First-principles data

* NdNiIn4 in Cmcm: r²SCAN (remark: metallic, and in good metals electrons carry most of the heat) bulk over shear modulus 2.11, longitudinal sound speed 3.86 km/s, transverse sound speed 2.08 km/s, mean sound speed 2.32 km/s, Debye temperature 245 K, minimum lattice thermal conductivity 0.56 W/(m K)
* Ta₂Ir₂AlSb in #122: r²SCAN energy above hull 0.0 meV/atom, cohesive energy 6.77 eV/atom, density 13.06 g/cm³, formation energy with spin-orbit coupling -0.720 eV/atom
* LaPt₄In(111) surface in #216, outermost layer a half layer of In, subsurface Pt: r²SCAN work function 3.93 eV
* CaIn2P2 in R-3m: r2SCAN+rVV10 gap slope with pressure 43.5 meV/GPa, theoretical gap slope with log volume -2.70 eV, theoretical least direct gap slope with log volume -6.02 eV, hydrostatic bulk modulus 62.1 GPa
* La2Pd4As3Sb in P-4m2: LDA (remark: doubtful: it includes the strain energy of another functional's geometry) formation energy -0.92 eV per atom
* SrSbBiO6 in P312: optPBE-vdW elastic Debye temperature 340.1 K
* NdCuO3 in C2/m: r²SCAN volume 13.4 Å³ per atom
* Gd₃Ir in #62: r²SCAN mean Bader charge (Gd) 0.86 e, mean Bader charge (Ir) -2.58 e